Simulation summary

Q: What does r2SCAN give for Y2In3Ga2 [Cmmm, #65]?
A: The distance to the convex hull is 92 meV per atom, the cohesive energy of the solid is 3.56 eV/atom, the density of states at the Fermi level is 0.50 per eV per atom, the bare Sommerfeld coefficient is 8.19 mJ/(mol K²) and the volumetric mass density is 6.59 g/cc.